When hexagonal CsPbSb (P6_3mc) is calculated with r²SCAN+rVV10, the volume of the unit cell is 254.7 Å³ and the number of atoms in the cell is 6.